formula & space group & method & remark & energy above the convex hull [meV per atom] & density [g/cc] & net magnetic moment excluding 4f moments [μB per formula unit] \\
\hline
UHo$_2$K$_2$S$_6$ & No. 12 & r2SCAN+rVV10 & 4f levels left out & 19 & 4.58 & 0.00 \\